LDA predicts that SrBaAl2 (Amm2) has a volume of the unit cell (8 atoms) of 264.9 Å³.

PET-OMat-S (machine-learned potential) gives SrNi2In2 (I4/mmm) a volume of the unit cell of 212.4 Å³ and a number of formula units Z of 2.

r2SCAN predicts that orthorhombic CuGd₂RbS₄ (No. 63) has a volume of the unit cell of 766.7 Å³, a number of formula units Z of 4 and a volume per atom of 23.96 Å³.

r2SCAN gives Zr3NbC2N2 (R-3m) a volume of the unit cell (hexagonal axes) of 292.8 Å³ and a number of atoms in the cell of 24.